Computed values

Task: estimate the r2SCAN result for GdAl (space group Pbcm) (remark: metallic, and in good metals electrons carry most of the heat).
Answer: Wiedemann–Franz estimate of the electron thermal conductivity in PBEsol at 300 K 6.7 W m⁻¹ K⁻¹, B/G 1.49, compressional wave velocity 4.33 km s⁻¹, transverse wave speed c$_T$ 2.58 km s⁻¹, Debye sound velocity v$_D$ 2.85 km s⁻¹, Θ$_D$ 294 K and theoretical minimum κ$_L$ 0.63 W m⁻¹ K⁻¹